{"compound": "zirconium titanium oxide (ZrTiO₂)", "space_group": "#150", "method": "LDA", "remark": "doubtful: it includes the strain energy of another functional's geometry", "formation energy referenced to the P-62m phases of TiO and ZrO [meV/atom]": 46.77}